DFT results

BaBe₂O₈P₂ [No. 15] by DFT (r2SCAN) → static εr 7.2
trigonal Se, +1.6% biaxial strain parallel to (0001) by PBE+D3(BJ) (remark: doubtful) → static εr 22.3; vs expt.: unstrained Se (trigonal, P3121): static permittivity = 8.5
As₂Au₃CsRb₂ [No. 166] by r2SCAN+rVV10 → static εr 11.3
CdCl2 [R-3m], -1% biaxial strain in the (0001) plane by r2SCAN+D3(BJ)-ATM → static εr 6.3
anatase O₂Ti [No. 141] by DFT-PBEsol → static εr 48.6; vs expt.: static permittivity = 31 (anatase, 298 K, at 1 MHz)
GaInO₆Sc₂ [No. 146], [1-100] axis strained by +3%, remaining dimensions unchanged by DFT-PBEsol → static εr 19.8
LuS₂Tl [No. 166] by DFT (r2SCAN) → static εr 24.3
HfO₂ [No. 137], -2% biaxial strain parallel to (001) by DFT-PBEsol (remark: doubtful) → static εr 37.4; vs expt.: unstrained HfO2 (phase not stated): static permittivity = 25 (bulk value)
HgS₄Zn₃ [No. 156], -0.75% biaxial strain parallel to (0001) by DFT-PBE (remark: doubtful) → static εr 11.6
FNaO₂Se [No. 9] by DFT (r2SCAN) → static εr 7.4
P₂RuSi₂ [No. 9] by DFT (r2SCAN) → static εr 21.2
Bi₄O₁₃Re₂ [No. 2] by r2SCAN+rVV10 → static εr 22.1
M'-YTaO4 [P2/c] by hybrid DFT (HSE06) → static εr 16.2
C₂InLiO₆ [No. 15] by hybrid DFT (HSE06) → static εr 9.5
B₃Ca₃LiMgN₆ [No. 166], +3.6% biaxial strain parallel to (0001) by DFT-PBEsol → static εr 24.5
Li2BaSnS4 [I-42m] by DFT (r2SCAN) → static εr 9.2
InN₄Sc₂Y [No. 119], -1% biaxial strain parallel to (001) by DFT-PBE (remark: doubtful) → static εr 68.8
NaO₄SmTi [No. 129] by DFT (r2SCAN) → static εr 24.9
In₆MoO₁₂ [No. 148] by DFT (r2SCAN) → static εr 72.4
GePbS₃ [No. 9] by r2SCAN+rVV10 → static εr 14.5
GeLu₂Te₄ [No. 227] by r2SCAN+rVV10 → static εr 18.8
AlAs₂Ga₂P [No. 44], +1% biaxial strain parallel to (001) by DFT-PBE (remark: doubtful) → static εr 14.0
Be₃Na₂O₄ [No. 5] by DFT (r2SCAN) → static εr 8.0
CuAlTi2O6 [R3], -1.2% biaxial strain in the (0001) plane by DFT-PBEsol (remark: doubtful) → static εr 26.8